Computed values

| formula | space group | experiment | functional | result |
|---|---|---|---|---|
| Mg2PtAg | #47 | - | DFT (r2SCAN) | unscreened Drude ħω_p 7.48 eV; minimum unscreened plasma energy over polarizations 6.81 eV; lowest plasmon energy ħω_pl 7.82 eV; quasi-static Q_LSPR (−ε_1/ε_2) at 633 nm 1.6; absorptance averaged over the solar spectrum in the opaque limit 21 %; visible light transmission (VLT) through a 10 nm film 36 % |
| CaZrSb | #139 | - | r2SCAN+rVV10 | unscreened Drude ħω_p 3.31 eV; minimum unscreened plasma energy over polarizations 1.64 eV; lowest plasmon energy ħω_pl 15.07 eV; absorptance averaged over the solar spectrum in the opaque limit 56 %; visible light transmission (VLT) through a 10 nm film 47 %; width of the energy range where the principal components of Re ε differ in sign 0.44 eV |
| BaSrCu4 | Immm | - | DFT (r2SCAN) | unscreened Drude ħω_p 4.19 eV; minimum unscreened plasma energy over polarizations 3.52 eV; lowest plasmon energy ħω_pl 6.83 eV; quasi-static Q_LSPR (−ε_1/ε_2) at 633 nm 0.31; absorptance averaged over the solar spectrum in the opaque limit 42 %; visible light transmission (VLT) through a 10 nm film 36 % |
| Y4RuRh2 | I4/mmm | - | DFT (r2SCAN) | unscreened Drude ħω_p 4.33 eV; minimum unscreened plasma energy over polarizations 4.17 eV; lowest plasmon energy ħω_pl 11.04 eV; quasi-static Q_LSPR (−ε_1/ε_2) at 633 nm 0.12; absorptance averaged over the solar spectrum in the opaque limit 42 %; visible light transmission (VLT) through a 10 nm film 34 % |
| Ca8LaPt6 | #148 | - | DFT (r2SCAN) | unscreened Drude ħω_p 2.64 eV; minimum unscreened plasma energy over polarizations 2.55 eV; lowest plasmon energy ħω_pl 10.29 eV; quasi-static Q_LSPR (−ε_1/ε_2) at 633 nm 0.50; absorptance averaged over the solar spectrum in the opaque limit 46 %; visible light transmission (VLT) through a 10 nm film 53 % |
| La2RuC4 | #72 | - | DFT (r2SCAN) | unscreened Drude ħω_p 1.74 eV; minimum unscreened plasma energy over polarizations 1.08 eV; lowest plasmon energy ħω_pl 13.50 eV; absorptance averaged over the solar spectrum in the opaque limit 57 %; visible light transmission (VLT) through a 10 nm film 30 %; width of the energy range where the principal components of Re ε differ in sign 0.00 eV |
| Pd6CuSb2 | #12 | - | DFT (r2SCAN) | unscreened Drude ħω_p 5.42 eV; minimum unscreened plasma energy over polarizations 4.66 eV; quasi-static Q_LSPR (−ε_1/ε_2) at 633 nm 0.42; absorptance averaged over the solar spectrum in the opaque limit 36 %; visible light transmission (VLT) through a 10 nm film 34 %; width of the energy range where the principal components of Re ε differ in sign 0.00 eV |
| Mg2RhIn5 | #63 | - | DFT (r2SCAN) | unscreened Drude ħω_p 5.10 eV; minimum unscreened plasma energy over polarizations 4.13 eV; lowest plasmon energy ħω_pl 12.14 eV; quasi-static Q_LSPR (−ε_1/ε_2) at 633 nm 0.76; absorptance averaged over the solar spectrum in the opaque limit 24 %; visible light transmission (VLT) through a 10 nm film 15 % |
| NbSe3 | Cmcm | NbSe3 (P21/m): plasma energy 1.15 eV (along chain direction) | r2SCAN+rVV10 | unscreened Drude ħω_p 4.61 eV; minimum unscreened plasma energy over polarizations 1.79 eV; lowest plasmon energy ħω_pl 19.98 eV; absorptance averaged over the solar spectrum in the opaque limit 57 %; width of the energy range where the principal components of Re ε differ in sign 0.57 eV |
| HfCoSi | #129 | - | DFT (r2SCAN) | unscreened Drude ħω_p 3.47 eV; minimum unscreened plasma energy over polarizations 3.12 eV; lowest plasmon energy ħω_pl 19.22 eV; quasi-static Q_LSPR (−ε_1/ε_2) at 633 nm 0.35; absorptance averaged over the solar spectrum in the opaque limit 45 %; visible light transmission (VLT) through a 10 nm film 28 % |
| CaIrZn11 | C2/m | - | DFT (r2SCAN) | unscreened Drude ħω_p 4.90 eV; minimum unscreened plasma energy over polarizations 3.98 eV; lowest plasmon energy ħω_pl 12.59 eV; quasi-static Q_LSPR (−ε_1/ε_2) at 633 nm 0.59; absorptance averaged over the solar spectrum in the opaque limit 30 %; visible light transmission (VLT) through a 10 nm film 23 % |
| CaMgAu4 | #12 | - | DFT (r2SCAN) | unscreened Drude ħω_p 5.88 eV; minimum unscreened plasma energy over polarizations 5.01 eV; lowest plasmon energy ħω_pl 10.12 eV; quasi-static Q_LSPR (−ε_1/ε_2) at 633 nm 0.43; absorptance averaged over the solar spectrum in the opaque limit 33 %; visible light transmission (VLT) through a 10 nm film 28 % |
| Ta3V8W | #156 | - | DFT (r2SCAN) | unscreened Drude ħω_p 2.92 eV; minimum unscreened plasma energy over polarizations 2.04 eV; lowest plasmon energy ħω_pl 20.88 eV; absorptance averaged over the solar spectrum in the opaque limit 38 %; visible light transmission (VLT) through a 10 nm film 11 %; width of the energy range where the principal components of Re ε differ in sign 0.00 eV |
| ErNi4As2 | #136 | - | DFT (r2SCAN) | unscreened Drude ħω_p 2.97 eV; minimum unscreened plasma energy over polarizations 2.56 eV; lowest plasmon energy ħω_pl 18.94 eV; quasi-static Q_LSPR (−ε_1/ε_2) at 633 nm 0.15; absorptance averaged over the solar spectrum in the opaque limit 43 %; visible light transmission (VLT) through a 10 nm film 34 % |
| NbV2Mo3 | P4/mmm | - | DFT (r2SCAN) | unscreened Drude ħω_p 7.41 eV; minimum unscreened plasma energy over polarizations 6.56 eV; lowest plasmon energy ħω_pl 11.26 eV; quasi-static Q_LSPR (−ε_1/ε_2) at 633 nm 0.05; absorptance averaged over the solar spectrum in the opaque limit 32 %; visible light transmission (VLT) through a 10 nm film 15 % |
| SrRh4Ge6 | #121 | - | DFT (r2SCAN) | unscreened Drude ħω_p 2.83 eV; minimum unscreened plasma energy over polarizations 1.28 eV; lowest plasmon energy ħω_pl 17.12 eV; absorptance averaged over the solar spectrum in the opaque limit 51 %; visible light transmission (VLT) through a 10 nm film 19 %; width of the energy range where the principal components of Re ε differ in sign 0.00 eV |
| La4NiGa3 | #25 | - | DFT (r2SCAN) | unscreened Drude ħω_p 2.39 eV; minimum unscreened plasma energy over polarizations 2.18 eV; lowest plasmon energy ħω_pl 12.01 eV; quasi-static Q_LSPR (−ε_1/ε_2) at 633 nm 0.07; absorptance averaged over the solar spectrum in the opaque limit 42 %; visible light transmission (VLT) through a 10 nm film 21 % |
| IrZn7 | #225 | - | DFT (r2SCAN) | unscreened Drude ħω_p 6.43 eV; lowest plasmon energy ħω_pl 13.78 eV; quasi-static Q_LSPR (−ε_1/ε_2) at 633 nm 0.34; absorptance averaged over the solar spectrum in the opaque limit 34 %; visible light transmission (VLT) through a 10 nm film 23 %; mean interband ε″ (800–2500 nm) 29 |
| Y6TeSe5 | #12 | - | r2SCAN+rVV10 | unscreened Drude ħω_p 3.97 eV; minimum unscreened plasma energy over polarizations 3.07 eV; lowest plasmon energy ħω_pl 16.83 eV; quasi-static Q_LSPR (−ε_1/ε_2) at 633 nm 1.4; absorptance averaged over the solar spectrum in the opaque limit 37 %; visible light transmission (VLT) through a 10 nm film 70 % |
| Hf2CuAg3 | P4mm | - | DFT (r2SCAN) | unscreened Drude ħω_p 3.48 eV; minimum unscreened plasma energy over polarizations 2.92 eV; lowest plasmon energy ħω_pl 11.43 eV; absorptance averaged over the solar spectrum in the opaque limit 48 %; visible light transmission (VLT) through a 10 nm film 22 %; width of the energy range where the principal components of Re ε differ in sign 0.00 eV |
| Mn2P | P4/nmm | - | DFT (r2SCAN) | unscreened Drude ħω_p 2.41 eV; minimum unscreened plasma energy over polarizations 1.27 eV; lowest plasmon energy ħω_pl 20.22 eV; absorptance averaged over the solar spectrum in the opaque limit 48 %; visible light transmission (VLT) through a 10 nm film 21 %; width of the energy range where the principal components of Re ε differ in sign 0.00 eV |
| YCuAg | #12 | - | DFT (r2SCAN) | unscreened Drude ħω_p 4.29 eV; minimum unscreened plasma energy over polarizations 3.43 eV; lowest plasmon energy ħω_pl 10.81 eV; quasi-static Q_LSPR (−ε_1/ε_2) at 633 nm 0.55; absorptance averaged over the solar spectrum in the opaque limit 38 %; visible light transmission (VLT) through a 10 nm film 36 % |
| Ca2Pd6As2P3 | #139 | - | DFT (r2SCAN) | unscreened Drude ħω_p 4.43 eV; minimum unscreened plasma energy over polarizations 3.95 eV; lowest plasmon energy ħω_pl 17.05 eV; absorptance averaged over the solar spectrum in the opaque limit 47 %; visible light transmission (VLT) through a 10 nm film 36 %; width of the energy range where the principal components of Re ε differ in sign 0.00 eV |
| Sr2AuZn3 | #69 | - | DFT (r2SCAN) | unscreened Drude ħω_p 5.07 eV; minimum unscreened plasma energy over polarizations 4.35 eV; lowest plasmon energy ħω_pl 9.31 eV; quasi-static Q_LSPR (−ε_1/ε_2) at 633 nm 1.2; absorptance averaged over the solar spectrum in the opaque limit 28 %; visible light transmission (VLT) through a 10 nm film 43 % |